Q: What does r2SCAN give for CdMnSeTe in Cm, monoclinic?
A: The unit cell volume (8 atoms) is 240.6 Å³.

Q: What does r2SCAN+rVV10 give for WSn2 in Fddd, orthorhombic?
A: The cell volume is 992.0 Å³ and the number of atoms in the cell is 48.

Q: What does PET-MAD-S 1.6 (machine-learned potential) give for PtCuAl3 in P3m1, trigonal?
A: The volume of the conventional unit cell (Z = 1) is 76.93 Å³.

Task: estimate the r2SCAN+rVV10 result for cubic perovskite TlMnCl3.
Answer: unit-cell volume 122.3 Å³, number of atoms in the cell 5 and volume per atom 24.46 Å³

Task: estimate the r2SCAN+rVV10 result for C6H9AsO6 in R3c, rhombohedral.
Answer: cell volume V (hexagonal axes) 1317 Å³, number of formula units Z 6 and volume per atom 9.980 Å³

Task: estimate the PBE+U result for Sr3FeO4F in I4/mcm, tetragonal.
Answer: conventional cell volume 545.0 Å³ and number of atoms in the cell 36

Task: estimate the PBEsol result for AcLaS4 in Cm, monoclinic.
Answer: cell volume V 312.1 Å³ and number of formula units Z 2

Task: estimate the LDA result for Sc3As2S in P-3m1.
Answer: unit cell volume 110.6 Å³, number of atoms in the cell 6 and volume per atom 18.43 Å³